Crystal  Space group  System  Functional  Remark  Result
Nb2NiSe4S2  C2/m  -  r2SCAN+rVV10  -  average Ni Bader charge 0.34 e; average Nb Bader charge 1.79 e; average Se Bader charge -0.57 e; average S Bader charge -0.83 e
CdS  P63mc  -  r2SCAN + SOC  -  intrinsic a-axis conductivity per unit relaxation time (σa/τ) at T = 900 K 0.00031 ×10¹⁸ per Ω m s; intrinsic c-axis conductivity per unit relaxation time (σc/τ) at T = 900 K 0.00031 ×10¹⁸ per Ω m s
InGa3PBi3  Pmm2, orthorhombic  -  PET-OMAD-S (machine-learned potential)  -  formation energy 0.02 eV/atom
LaIr2Ga5  Immm  -  r2SCAN  -  ρλ along the worst axis 19.9 ×10⁻¹⁶ Ω m²
HgBeSe2  I-42d  (102) surface, ending in Se over Hg2Be2Se2, from the bulk band edges  r2SCAN  -  surface ionization potential (IP) 5.86 eV
Na2BaAg2Sb2 (sodium barium silver antimonide)  R-3m, rhombohedral  -  r2SCAN+rVV10  -  formation energy -0.63 eV/atom
Nb3Se5Cl7  P21/m  -  r2SCAN+rVV10  -  B/G 1.59; longitudinal sound velocity 2.98 km s⁻¹; transverse sound velocity 1.75 km s⁻¹; mean sound velocity vm 1.94 km s⁻¹; Debye temperature 197 K; minimum lattice thermal conductivity 0.42 W/(m K)
Tl2FeRhO6 (thallium iron rhodium oxide)  R3, rhombohedral  -  r2SCAN+U  -  thallium 6s occupation number per atom 0.9; DOS-weighted average of E − EF over occupied Tl 6s states -6.09 eV; thallium 6p occupation number per atom 0.7; DOS-weighted average of E − EF over occupied Tl 6p states -4.42 eV; iron 3d occupation number per atom 5.7; DOS-weighted average of E − EF over occupied Fe 3d states -6.82 eV
FeI2  P-3m1  -  r2SCAN+D3  D3 may have made this false  mean atomic volume 31.6 Å^3/atom
SnSi2O5  P-1, triclinic  -  r2SCAN+rVV10  -  calculated density 3.79 g/cm3; E_compound − E_competing phases 24 meV per atom; cohesive energy 6.05 eV/atom
ordered Cd0.2Zn0.8Se0.3S0.1Te0.6  Pm, monoclinic  -  r2SCAN  -  me* 0.12 m₀
NaVN2 (sodium vanadium nitride)  R3, rhombohedral  -  r2SCAN  -  calculated density 2.68 g/cm3; E_compound − E_competing phases 49 meV per atom; cohesive energy 4.70 eV/atom
NaLiCO3  P1, triclinic  (011) facet, Li-terminated, with Li2O beneath, from the bulk band edges  r2SCAN  -  surface ionization potential (IP) 5.81 eV
C12H9Cl3N2Sn  P-1, triclinic  -  r2SCAN+rVV10  -  average QTAIM atomic volume of N 12.2 Å^3; average QTAIM atomic volume of H 6.6 Å^3; average QTAIM atomic volume of Sn 15.3 Å^3; average QTAIM atomic volume of C 10.8 Å^3; average QTAIM atomic volume of Cl 34.3 Å^3
V2GeC MAX phase  -  -  r2SCAN+D3  the same as without the splitting, since it is a metal in r²SCAN+D3  highest zone-centre mode frequency (LO/TO splitting included) 676 cm^-1
NaZnP (sodium zinc phosphide)  P4/nmm, tetragonal  interstitial Na  r2SCAN with HSE06 band edges  -  (+/0) defect level above the top of the valence band 1.75 eV; donor ionization energy (+/0) 0.02 eV